Simulation summary

r²SCAN with spin–orbit coupling run on Cu2TiS3 (C2/m), p-type carriers (remark: The undoped crystal's own electrons and holes change the coefficient by 10 μV/K or more up to 10¹⁹ per cm³ at 600 K and up to 10²⁰ at 900 K, and the second set's often at heavier doping and lower temperature too. Those values hang on the gap, and on giving electrons and holes the same relaxation time. r2SCAN usually makes a gap too narrow) finished: maximum power factor per unit relaxation time (PF/τ) at 300 K = 15 ×10¹⁰ W/(m K² s), maximum power factor per unit relaxation time (PF/τ) at 600 K = 33 ×10¹⁰ W/(m K² s), maximum power factor per unit relaxation time (PF/τ) at 900 K = 49 ×10¹⁰ W/(m K² s)
HSE06 with spin–orbit coupling run on Sr4SnO6 (R-3c), p-type carriers (remark: The holes are so heavy that they may hop rather than move in bands, which the calculation assumes) finished: maximum power factor per unit relaxation time (PF/τ) at 300 K = 14 ×10¹⁰ W/(m K² s), maximum power factor per unit relaxation time (PF/τ) at 600 K = 16 ×10¹⁰ W/(m K² s), maximum power factor per unit relaxation time (PF/τ) at 900 K = 16 ×10¹⁰ W/(m K² s)
r²SCAN with spin–orbit coupling run on Ba3ZnO4 (R-3c), p-type carriers finished: maximum power factor per unit relaxation time (PF/τ) at 300 K = 19 ×10¹⁰ W/(m K² s), maximum power factor per unit relaxation time (PF/τ) at 600 K = 35 ×10¹⁰ W/(m K² s), maximum power factor per unit relaxation time (PF/τ) at 900 K = 42 ×10¹⁰ W/(m K² s)
HSE06 with spin–orbit coupling run on high-temperature Ba3Y(BO3)3, p-type carriers (remark: The holes are so heavy that they may hop rather than move in bands, which the calculation assumes) finished: maximum power factor per unit relaxation time (PF/τ) at 300 K = 11 ×10¹⁰ W/(m K² s), maximum power factor per unit relaxation time (PF/τ) at 600 K = 11 ×10¹⁰ W/(m K² s), maximum power factor per unit relaxation time (PF/τ) at 900 K = 10 ×10¹⁰ W/(m K² s)
r²SCAN with spin–orbit coupling run on SnGe7Te8 (R3m), electrons (remark: The undoped crystal's own electrons and holes change the coefficient by 10 μV/K or more up to 10¹⁹ per cm³ at 600 K and up to 10¹⁹ at 900 K, and the second set's often at heavier doping and lower temperature too. Those values, of which some even have their sign reversed, hang on the gap, and on giving electrons and holes the same relaxation time. r2SCAN usually makes a gap too narrow. HSE06 gives these bands a gap of 0.53 eV) finished: max. power factor/τ (Seebeck magnitude ≥ 100 μV/K, T = 300 K) = 7.9 ×10¹⁰ W/(m K² s)
r²SCAN with spin–orbit coupling run on Hg5Se4S (R3m), p-type carriers (remark: The undoped crystal's own electrons and holes change the coefficient by 10 μV/K or more up to 10¹⁹ per cm³ at 300 K, up to 10²⁰ at 600 K and up to 10²⁰ at 900 K, and the second set's often at heavier doping and lower temperature too. Those values, of which some even have their sign reversed, hang on the overlap, and on giving electrons and holes the same relaxation time. r2SCAN can close a real gap) finished: max. power factor/τ (Seebeck magnitude ≥ 100 μV/K, T = 300 K) = 3.2 ×10¹⁰ W/(m K² s), max. power factor/τ (Seebeck magnitude ≥ 100 μV/K, T = 600 K) = 19 ×10¹⁰ W/(m K² s)
HSE06 with spin–orbit coupling run on BaSr2O3 (P-3m1), n-type conduction finished: maximum power factor per unit relaxation time (PF/τ) at 300 K = 11 ×10¹⁰ W/(m K² s), maximum power factor per unit relaxation time (PF/τ) at 600 K = 30 ×10¹⁰ W/(m K² s), maximum power factor per unit relaxation time (PF/τ) at 900 K = 51 ×10¹⁰ W/(m K² s)
HSE06 with spin–orbit coupling run on ScNbCo2Bi2 (Pmn21), p-type carriers finished: maximum power factor per unit relaxation time (PF/τ) at 300 K = 5.7 ×10¹⁰ W/(m K² s), maximum power factor per unit relaxation time (PF/τ) at 600 K = 17 ×10¹⁰ W/(m K² s), maximum power factor per unit relaxation time (PF/τ) at 900 K = 31 ×10¹⁰ W/(m K² s)
HSE06 with spin–orbit coupling run on Ag2GeTeO6 (R3), n-type conduction finished: maximum power factor per unit relaxation time (PF/τ) at 300 K = 2.3 ×10¹⁰ W/(m K² s), maximum power factor per unit relaxation time (PF/τ) at 600 K = 6.3 ×10¹⁰ W/(m K² s), maximum power factor per unit relaxation time (PF/τ) at 900 K = 11 ×10¹⁰ W/(m K² s)
HSE06 with spin–orbit coupling run on GeP7 (P21/c), p-type carriers finished: maximum power factor per unit relaxation time (PF/τ) at 300 K = 4.1 ×10¹⁰ W/(m K² s), maximum power factor per unit relaxation time (PF/τ) at 600 K = 11 ×10¹⁰ W/(m K² s), maximum power factor per unit relaxation time (PF/τ) at 900 K = 19 ×10¹⁰ W/(m K² s)
r²SCAN with spin–orbit coupling run on NaY(PO4)F (C2/m), n-type conduction finished: maximum power factor per unit relaxation time (PF/τ) at 300 K = 3.0 ×10¹⁰ W/(m K² s), maximum power factor per unit relaxation time (PF/τ) at 600 K = 8.5 ×10¹⁰ W/(m K² s), maximum power factor per unit relaxation time (PF/τ) at 900 K = 14 ×10¹⁰ W/(m K² s)
HSE06 with spin–orbit coupling run on CuCdGaS3 (Cm), n-type conduction finished: maximum power factor per unit relaxation time (PF/τ) at 300 K = 1.7 ×10¹⁰ W/(m K² s), maximum power factor per unit relaxation time (PF/τ) at 600 K = 4.6 ×10¹⁰ W/(m K² s), maximum power factor per unit relaxation time (PF/τ) at 900 K = 8.3 ×10¹⁰ W/(m K² s)